First-principles data

According to r²SCAN with HSE06 band edges, ScH2 on diamond(110) (remark: this method failed its lab check) has an electron Schottky barrier of 4.24 eV and a hole Schottky barrier of 1.05 eV.
At the HSE06 + spin-orbit coupling level, electrons in HfNb3O6 (R-3) shows a thermoelectric power (TEP) at 900 K with doping of 1e+18 per cubic centimetre of -766 μV/K, a thermoelectric power (TEP) at 900 K with doping of 1e+19 per cubic centimetre of -568 μV/K, a thermoelectric power (TEP) at 900 K with doping of 1e+20 per cubic centimetre of -368 μV/K and a thermoelectric power (TEP) at 900 K with doping of 1e+21 per cubic centimetre of -160 μV/K.
According to r2SCAN meta-GGA, Ra2LuRuO6 (Fm-3m) has a distance to the convex hull of 0.0 meV atom⁻¹, an atomisation energy per atom of 5.74 eV per atom, a density ρ of 9.33 g/cc and an energy of formation including the spin-orbit interaction of -2.677 eV per atom.
According to r2SCAN meta-GGA, ordered In0.75Al0.25P0.5As0.5 (P3m1) has a lowest optical-branch frequency at the BZ center (negative for an imaginary mode) of 39.20 cm^-1.
According to r2SCAN meta-GGA, Ba2Pd4GeSb3 (P-4m2) has a calculated band gap in the presence of spin-orbit coupling of 0.00 eV.
At the r2SCAN meta-GGA level, neutral V_S in Ba2Zr3S8 (C2/m) shows a change in net spin moment caused by a single vacancy of 1.86 μ_B.
According to r²SCAN+rVV10, Rb2AgSb (Cmcm) has a high-frequency edge of the phonon DOS of 198 cm^-1, a maximum ωLO(Γ) of 198 cm^-1, an average phonon frequency ⟨ω⟩ of 77 cm^-1, a Debye temperature from the first moment of the phonon density of states of 147 K, a largest gap in the phonon spectrum of 32 cm^-1 and a zero-point vibrational energy (ZPVE) of 14.3 meV atom⁻¹.
At the r2SCAN meta-GGA level, AgAu (I4_1/amd) shows a L* of 95, a CIE 1976 a* coordinate of -10, a CIE b* of 37 and a metric chroma C*ab of 39.
At the r2SCAN meta-GGA level, ZrCo2Al5 (I4/mmm) shows an orbital-resolved DOS at EF for Zr 4d (eV⁻¹ per Zr atom) of 0.81, an orbital-resolved DOS at EF for Co 3d (eV⁻¹ per Co atom) of 0.67 and an orbital-resolved DOS at EF for Al 3p (eV⁻¹ per Al atom) of 0.15.
According to DFT (PBEsol), Ca8CuNi3 (Pm) has a formation enthalpy of -0.1 eV per atom.
At the r2SCAN meta-GGA level, the 193Ir Mössbauer spectrum of Ni7IrPt4 (P-3m1) shows an Ir isomer shift relative to Ir metal of 0.70 mm/s.
At the r²SCAN+rVV10 level, SiSe2 (I-42d) shows a distance to the convex hull of 0.0 meV atom⁻¹, an atomisation energy per atom of 3.91 eV per atom and a density ρ of 4.03 g/cc. In experiments on SiSe2 (Ibam), the density is 3.65 g/cm³. In experiments on SiSe2 (phase not stated), the cohesive energy is 3.61 eV per atom (heats of formation).
According to r2SCAN meta-GGA, Y3Pt4Sn4 (Immm) has a reflectivity at 450 nm of 42 %, a reflectivity at 550 nm of 48 %, a reflectivity at 633 nm of 47 % and a reflectivity at 650 nm of 47 %.
According to r2SCAN meta-GGA, ScIr2Si2 (P4/nmm) has a Fermi-level density of states g(EF) in the presence of SOC of 0.47 per eV per atom and a SOC-corrected cohesive energy of 6.24 eV per atom.
According to r²SCAN+rVV10, Cs2Mg2InCl7 (I4/mmm) has a Cl 3p-band center vs. VBM (occupied states) of -2.02 eV.
At the r²SCAN+rVV10 level, LaYAsS (R3m) shows an imaginary part of the interband dielectric function at 3 eV of 5.6 and an imaginary part of the interband dielectric function at 5 eV of 7.6.